Calculated properties

1. Fe2Ti3P6O24Te in P1: r2SCAN+U shifted to the HSE06 gap static index of refraction (electronic only) 1.86, high-frequency dielectric constant 3.45, refractive index at 589 nm 1.77, birefringence Δn at long wavelengths 0.104, optical birefringence at 589 nm 0.241, direct-transition absorption onset at α = 1 × 10⁴ cm⁻¹ 1.68 eV
2. thorium germanate(120) surface in P21/c, #14: r²SCAN surface energy γ 0.91 J/m²